First-principles data

According to HSE06 hybrid DFT, neutral Oᵢ in orthorhombic ordered AlAs₀.₂Sb₀.₈ in Imm2, No. 44 (periodic cell with 50 atoms) has a theoretical largest gap near E_F of 1.230 eV and a theoretical highest occupied to lowest unoccupied eigenvalue gap of 0.000 eV.
As measured, Ag2CdGeS4 (orthorhombic, Pna2_1, Pna21) has a band gap of 2.32 eV. At the r2SCAN meta-GGA level, Ag2CdGeS4 in I-4 shows a theoretical band gap E_g of 1.23 eV.
According to r2SCAN meta-GGA, HfTi2InC in P4/mmm has an interband ε_2 at 3 eV of 19 and an interband ε_2 at 5 eV of 8.4.
According to r2SCAN+rVV10, orthorhombic CHCuN₇ in P2₁2₁2₁, No. 19 has a shear modulus of 16.8 GPa, an elastic modulus of 41.6 GPa, a Poisson's coefficient ν of 0.24, a ρ of 2.47 g/cm3, a modulus of hydrostatic compression of 26.5 GPa and a Ranganathan–Ostoja-Starzewski anisotropy index of 0.97.
According to HSE06 hybrid DFT, the (100) surface of Ti2Ni2Ga in P4/mbm (10.0 Å film) has an E_vac − E_F of 3.73 eV.
According to HSE06 hybrid DFT, Cu3PSe2S2 in Fmm2 has a theoretical E_g^dir of 1.50 eV and a theoretical electronic band gap E_g with SOC included of 1.34 eV.
At the rev-vdW-DF2 level, rhombohedral Hg₂TlAs₂ in R3̄m, No. 166 shows an average volume per atom of 26.7 Å³ per atom.
At the r2SCAN with HSE06 band edges level, N(O) in triclinic Nb₂MoO₈ in P1, No. 1 (Wyckoff site 1a, x = 0.24, y = 0.58, z = 0.63) (remark: further charges may be stable) shows a ZPL position for electron capture by a center of charge 0 of 2.02 eV, a lattice relaxation energy for electron capture by the 0 charge state of 0.95 eV, a mean phonon energy ħω for electron capture at q = 0 of 86 meV, a lower limit on the Huang–Rhys factor for electron capture by a center of charge 0 of 11.0 and a luminescence band maximum for radiative capture of an electron by the defect with charge 0 of 1.08 eV.
At the r2SCAN meta-GGA level, cubic Laves phase HfCr₂ shows a ν_H of 0.342, a polycrystalline longitudinal sound velocity of 5.279 km s⁻¹, a transverse sound velocity v_t of the polycrystalline aggregate of 2.588 km s⁻¹ and a Debye characteristic temperature from elastic data of 353.8 K.
According to r2SCAN+U shifted to the HSE06 gap, monoclinic Bi₃MoO₇ in C2, No. 5 has a theoretical offset of the absorption onset above the band gap of 0.17 eV, a direct absorption onset at α = 10 μm⁻¹ of 2.35 eV, an absorption coefficient at 589 nm from direct transitions of 0.64 per μm and an ideal solar cell efficiency η (thickness L = 0.5 μm, direct absorption) of 18.7 %.
According to WC, cubic Rh₃Sn in Pm3̄m, No. 221 has a density of states within about 0.2 eV of the Fermi energy of 1.097 states/eV per atom, a Fermi-surface average of v_F of 3.137 10⁵ m/s and a relative total energy (P63/mmc phase taken as zero) of 22.57 meV per atom.
At the r2SCAN meta-GGA level, orthorhombic La₄CuAu₃ in Pmm2, No. 25 shows an optical absorption per unit volume of a small spherical particle in water between 400 and 700 nm of 30 μm²/μm³ and an optical absorption per unit volume of a small spherical particle in water between 700 and 1350 nm of 5.5 μm²/μm³.
According to HSE06+SOC, n-type conduction in cubic Cs₂PtH₆ in Fm3̄m, No. 225 has a 900 K Seebeck coefficient when doped to 1e+18 carriers per cubic centimeter of -734 uV/K, a 900 K Seebeck coefficient when doped to 1e+19 carriers per cubic centimeter of -536 uV/K, a 900 K Seebeck coefficient when doped to 1e+20 carriers per cubic centimeter of -338 uV/K and a 900 K Seebeck coefficient when doped to 1e+21 carriers per cubic centimeter of -147 uV/K.
At the r2SCAN meta-GGA level, orthorhombic Li₄ZnN₃H₃ in Imm2, No. 44 shows a theoretical band gap E_g of 2.63 eV.
According to r2SCAN+rVV10, orthorhombic Sr₂IrC in Immm, No. 71 has an average volume per atom of 29.3 Å³ per atom.
At the r2SCAN meta-GGA level, the (21-30) surface of HfTa2 in P63/mmc shows an E_vac − E_F of 3.70 eV.